Computed values

SrPd (Pm3̄m) by DFT-r2SCAN -> crystallographic density Dx 6.34 g/cm^3, atomisation energy per atom 3.48 eV/atom, electronic DOS g(EF) 0.30 per eV per atom